We ran r2SCAN shifted to the HSE06 gap on Mg3InGaO6 (space group R3m, no. 160) and found that its refractive index extrapolated to infinite wavelength is 1.77, its optical permittivity ε_opt is 3.14, its refractive index at a wavelength of 589 nm is 1.80, its optical anisotropy Δn in the long-wavelength limit is 0.025, its refractive-index anisotropy at 589 nm is 0.025 and its Abbe number is 35. When RbLaCuO3 (space group C2/m, no. 12) is calculated with r2SCAN shifted to the HSE06 gap, the refractive index extrapolated to infinite wavelength is 2.11, the optical permittivity ε_opt is 4.44, the refractive index at a wavelength of 589 nm is 2.25, the optical anisotropy Δn in the long-wavelength limit is 0.619, the refractive-index anisotropy at 589 nm is 0.898 and the threshold energy for direct absorption of 1 per micrometer is 3.39 eV.